We ran r2SCAN+rVV10 on C13H12ClCuN9S (space group Cmc21) and found that its average Bader charge of Cu is 1.19 e, its average Bader charge of C is 0.63 e, its average Bader charge of N is -1.32 e, its average Bader charge of H is 0.26 e, its average Bader charge of S is 0.12 e and its average Bader charge of Cl is -0.77 e.

We ran r2SCAN+rVV10 on Li2AgBiBr6 (space group C2) and found that its average Bader charge of Li is 0.91 e, its average Bader charge of Ag is 0.54 e, its average Bader charge of Bi is 1.50 e and its average Bader charge of Br is -0.64 e.

We ran r2SCAN+U on TlPbPuBr6 (space group P-31c) and found that its average Bader charge of Tl is 0.75 e, its average Bader charge of Pb is 1.22 e, its average Bader charge of Pu is 1.95 e and its average Bader charge of Br is -0.65 e.

We ran r2SCAN on CaNi6Zn6 (space group Immm) and found that its average Bader charge of Ca is 1.36 e, its average Bader charge of Ni is -0.35 e and its average Bader charge of Zn is 0.12 e.

We ran r2SCAN on ZnIr2S4 (space group Fd-3m) and found that its average Bader charge of Zn is 0.92 e, its average Bader charge of Ir is 0.63 e and its average Bader charge of S is -0.55 e.

We ran r2SCAN+U on Li4FeO4 (space group P-1) and found that its average Bader charge of Li is 0.89 e, its average Bader charge of Fe is 1.79 e and its average Bader charge of O is -1.34 e.

We ran r2SCAN on ZrNb4S8 (space group P63/mmc) and found that its average Bader charge of Zr is 2.11 e, its average Bader charge of Nb is 1.51 e and its average Bader charge of S is -1.02 e.

When Lu6Ni2Sn (space group Immm) is calculated with r2SCAN, the average Bader charge of Lu is 1.04 e, the average Bader charge of Ni is -2.04 e and the average Bader charge of Sn is -2.16 e.

We ran r2SCAN on MgTiNiRh (space group F-43m) and found that its average Bader charge of Mg is 1.58 e, its average Bader charge of Ti is 1.42 e, its average Bader charge of Ni is -1.09 e and its average Bader charge of Rh is -1.91 e.

We ran r2SCAN on La3Rh2Al9 (space group Immm) and found that its average Bader charge of La is 1.29 e, its average Bader charge of Rh is -2.36 e and its average Bader charge of Al is 0.09 e.

When Zn7In6 (space group R-3m) is calculated with r2SCAN, the average Bader charge of Zn is -0.07 e and the average Bader charge of In is 0.08 e.

We ran r2SCAN on ScMo2Fe9 (space group R-3m) and found that its average Bader charge of Sc is 1.61 e, its average Bader charge of Mo is 0.31 e and its average Bader charge of Fe is -0.25 e.

When LaThNi2 (space group P21/m) is calculated with r2SCAN, the average Bader charge of La is 1.18 e, the average Bader charge of Th is 1.23 e and the average Bader charge of Ni is -1.21 e.

When AuSn3Te2 (space group I4/mmm) is calculated with r2SCAN+rVV10, the average Bader charge of Au is -0.76 e, the average Bader charge of Sn is 0.68 e and the average Bader charge of Te is -0.63 e.

When ScP2Se6 (space group R3) is calculated with r2SCAN+rVV10, the average Bader charge of Sc is 1.78 e, the average Bader charge of P is 0.42 e and the average Bader charge of Se is -0.44 e.

We ran r2SCAN+rVV10 on LiSbPo2 (space group C2/c) and found that its average Bader charge of Li is 0.89 e, its average Bader charge of Sb is 0.34 e and its average Bader charge of Po is -0.62 e.

When La2NiPdGe2 (space group P-6m2) is calculated with r2SCAN, the average Bader charge of La is 1.57 e, the average Bader charge of Ni is -0.58 e, the average Bader charge of Pd is -0.92 e and the average Bader charge of Ge is -0.82 e.

When MgGa2GeN4 (space group I-42m) is calculated with r2SCAN, the average Bader charge of Mg is 1.70 e, the average Bader charge of Ga is 1.63 e, the average Bader charge of Ge is 2.05 e and the average Bader charge of N is -1.75 e.

When Sc2Nb4Si3C3 (space group C2/c) is calculated with r2SCAN, the average Bader charge of Sc is 1.59 e, the average Bader charge of Nb is 1.37 e, the average Bader charge of Si is -0.99 e and the average Bader charge of C is -1.89 e.

We ran r2SCAN on Ba2GdAmO6 (space group Fm-3m) and found that its average Bader charge of Ba is 1.60 e, its average Bader charge of Gd is 2.11 e, its average Bader charge of Am is 2.40 e and its average Bader charge of O is -1.28 e.

We ran r2SCAN+U on Sr3CeFe2O9 (space group P-3m1) and found that its average Bader charge of Sr is 1.64 e, its average Bader charge of Ce is 2.31 e, its average Bader charge of Fe is 1.96 e and its average Bader charge of O is -1.24 e.

We ran r2SCAN on Hf6PtZn5 (space group Immm) and found that its average Bader charge of Hf is 1.21 e, its average Bader charge of Pt is -2.27 e and its average Bader charge of Zn is -1.00 e.

When Ba2MnB6O12 (space group R-3) is calculated with r2SCAN+U, the average Bader charge of Ba is 1.68 e, the average Bader charge of Mn is 1.60 e, the average Bader charge of B is 2.41 e and the average Bader charge of O is -1.62 e.

We ran r2SCAN on Sr2MgMoO6 double perovskite (space group P21/c) and found that its average Bader charge of Sr is 1.64 e, its average Bader charge of Mg is 1.76 e, its average Bader charge of Mo is 2.87 e and its average Bader charge of O is -1.32 e.